We ran DFT-r2SCAN on Ti4Zn2N (#227) and found that its electronic density of states at the Fermi level N(EF) is 0.69 per eV per atom.
We ran DFT-PBEsol on InPS (P21/m) and found that its V/N is 20.0 Å³/atom.
We ran DFT-r2SCAN on Mg4In2N (#141) and found that its mean atoms-in-molecules (AIM) basin volume for Mg is 6.4 Å3, its mean atoms-in-molecules (AIM) basin volume for In is 39.8 Å3 and its mean atoms-in-molecules (AIM) basin volume for N is 22.0 Å3.
When C13H13F3O2 (P-1) is calculated with r²SCAN+rVV10, the C44 is 6.7 GPa, the C55 is 4.3 GPa, the C66 is 5.3 GPa, the C14 is 1.6 GPa, the C15 is 1.3 GPa and the C16 is 1.0 GPa.
When p-type conduction in Bi3SbSe6 (#11) is calculated with r²SCAN+SOC (remark: The undoped crystal's own electrons and holes change the coefficient by 10 μV/K or more up to 10¹⁸ per cm³ at 600 K and up to 10¹⁹ at 900 K, and the second set's often at heavier doping and lower temperature too. Those values, of which some even have their sign reversed, hang on the gap, and on giving electrons and holes the same relaxation time. r2SCAN usually makes a gap too narrow. HSE06 gives these bands a gap of 0.86 eV), the peak relaxation-time-normalized power factor at 300 K is 8.4 ×10¹⁰ W/(m K² s), the peak relaxation-time-normalized power factor at 600 K is 14 ×10¹⁰ W/(m K² s) and the peak relaxation-time-normalized power factor at 900 K is 19 ×10¹⁰ W/(m K² s).
When SrMgNiF6 (#163) is calculated with r²SCAN+U, the me* in the ab plane is 45 m0.
When Ba2FeInO6 (P4/mmm) is calculated with r²SCAN+U, the EFG tensor eigenvalue Vzz for In is 17.1 ×10²¹ V/m², the (Vxx − Vyy)/Vzz at the In site is 0.00, the absolute value of eQV_zz/h at the indium nucleus is 319 MHz and the highest In NQR frequency is 53.2 MHz.
We ran DFT-r2SCAN on NbSiSb (#129) and found that its E_form is -0.46 eV/atom.
When Ga5P3Te2S (Pmm2) is calculated with r²SCAN shifted to the HSE06 gap, the long-wavelength refractive index is 2.95, the high-frequency relative permittivity is 8.72, the RI at 589 nm is 3.32, the zero-frequency electronic birefringence Δn(0) is 0.036, the birefringence value (Δn) at λ = 589 nm is 0.035 and the direct absorption onset at α = 1 μm⁻¹ is 2.18 eV.
We ran DFT-HSE06 on Bi2Ge3O9 (#176) and found that its E_form is -1.54 eV/atom.
We ran DFT-HSE06 on interstitial H in AgMg2GaTe4 (I-42m) and found that its charge-state transition level (+1/-1) referenced to the VBM is 1.15 eV and its charge-state transition level (+1/-1) under the CBM is 1.03 eV.
When BaSrHf3O8 (#8) is calculated with r²SCAN+D3(BJ) (remark: doubtful), the me* is 0.78 m0.
When cubic Cu3NbS4(110) covered by cubic InSb(110) is calculated with r²SCAN+rVV10, the work of separation per unit area is 0.628 J m-2, the shortest interfacial contact distance is 2.45 Å and the dipole potential step across the interface is 0.0715 eV.
We ran DFT-r2SCAN on BiTeO4F (#12) and found that its energy above the ground-state hull is 138 meV per atom, its E_coh is 3.65 eV/atom, its ρ_calc is 5.72 g cm⁻³ and its heat of formation with spin-orbit effects included is -1.163 eV/atom.
When Ta2Os (#164) is calculated with r²SCAN-L, the density of states within about 0.2 eV of the Fermi energy is 0.380 states/eV per atom.
We ran r²SCAN with HSE06 band edges on the Pt vacancy (V_Pt) in PtSiSb (#61) (in the growth that favours it most) and found that its formation energy with the Fermi level at midgap is 2.82 eV.